First-principles data

At the r2SCAN level, CaCuAgGe2 [I-4m2] shows a unscreened plasma energy of free electrons of 5.55 eV, a least unscreened plasma energy over polarisations of 5.14 eV, a lowest plasmon of 13.70 eV, a sunlight absorbed by an opaque piece of 45 %, a daylight through a 10 nm film of 40 % and a width of hyperbolic range of 0.00 eV.

According to revTPSS, Ag₂Pd [P-3m1] has an energy of formation of -0.05 eV/atom.